DFT results

r2SCAN+D4 run on tetragonal Pb2RbBr5 in I4/mcm, tetragonal finished: cell volume V = 1049 Å³, number of atoms in the cell = 32
r2SCAN+rVV10 run on Na3As-type Na3Sb finished: cell volume V = 229.0 Å³, number of atoms in the cell = 8